First-principles data

- monoclinic Y2Sc2Rh (C2/c): DFT (r2SCAN) formation energy relative to the convex hull 79 meV/atom, cohesive energy per atom 4.71 eV/atom, density of states at the Fermi level 0.96 per eV per atom, unrenormalized Sommerfeld coefficient γ0 11.30 mJ/(mol K²), mass density 4.80 g/cm³
- Mg8PdAu2 (Immm): DFT (r2SCAN) formation energy relative to the convex hull 37 meV/atom, cohesive energy per atom 2.66 eV/atom, density of states at the Fermi level 0.32 per eV per atom, unrenormalized Sommerfeld coefficient γ0 8.4 mJ/(mol K²), mass density 5.51 g/cm³, formation energy per atom including spin-orbit coupling -0.434 eV/atom
- orthorhombic Y5Si2Bi2 (Cmce): r2SCAN+rVV10 formation energy relative to the convex hull 0.0 meV/atom, cohesive energy per atom 5.02 eV/atom, density of states at the Fermi level 0.59 per eV per atom, unrenormalized Sommerfeld coefficient γ0 12.51 mJ/(mol K²), mass density 6.37 g/cm³, formation energy per atom including spin-orbit coupling -0.963 eV/atom
- SmPdSn (Pnma): DFT (r2SCAN) (remark: 4f levels left out) formation energy relative to the convex hull 0.0 meV/atom, density of states at the Fermi level 0.54 per eV per atom, unrenormalized Sommerfeld coefficient γ0 3.78 mJ/(mol K²), mass density 9.09 g/cm³, formation energy per atom including spin-orbit coupling -0.980 eV/atom
- cubic MgAg4Bi (F-43m): DFT (r2SCAN) formation energy relative to the convex hull 85 meV/atom, cohesive energy per atom 2.58 eV/atom, density of states at the Fermi level 0.40 per eV per atom, unrenormalized Sommerfeld coefficient γ0 5.64 mJ/(mol K²), mass density 9.00 g/cm³, formation energy per atom including spin-orbit coupling 0.007 eV/atom
- hexagonal Nb4SnC2S (P-6m2): DFT (r2SCAN) formation energy relative to the convex hull 0.0 meV/atom, cohesive energy per atom 6.62 eV/atom, density of states at the Fermi level 0.38 per eV per atom, unrenormalized Sommerfeld coefficient γ0 7.12 mJ/(mol K²), mass density 7.62 g/cm³, formation energy per atom including spin-orbit coupling -0.722 eV/atom
- tetragonal Mg3AgZn2 (P4/mmm): DFT (r2SCAN) formation energy relative to the convex hull 45 meV/atom, cohesive energy per atom 1.94 eV/atom, density of states at the Fermi level 0.27 per eV per atom, unrenormalized Sommerfeld coefficient γ0 3.78 mJ/(mol K²), mass density 4.90 g/cm³
- tetragonal ZrV2Ru5B2 (P4/mbm): DFT (r2SCAN) formation energy relative to the convex hull 228 meV/atom, cohesive energy per atom 6.23 eV/atom, density of states at the Fermi level 0.25 per eV per atom, unrenormalized Sommerfeld coefficient γ0 5.9 mJ/(mol K²), mass density 9.24 g/cm³